First-principles data

## Rb3AcPu2O9 (C2, monoclinic)
r2SCAN+U results
net magnetization: 0.00 μ_B/atom